formula, space group, system, method, result
MgNH, P6/m, "Zn_Mg defect, site 6k at 0.13 0.72 0.5, in equilibrium with the phases into which the crystal would decompose", r2SCAN with HSE06 band edges, "formation energy (charge +3, Fermi level at VBM) 0.20 eV; formation energy (charge +2, Fermi level at VBM) 0.48 eV; formation energy (charge +1, Fermi level at VBM) 0.17 eV; formation energy (charge 0, Fermi level at VBM) 0.78 eV"
CoP2, P21/c, "Ge_P defect, site 4e at 0.34 0.63 0.13, in the growth that favours it most", r2SCAN with HSE06 band edges, "formation energy (charge 0, Fermi level at VBM) 1.09 eV; formation energy (charge -1, Fermi level at VBM) 1.10 eV"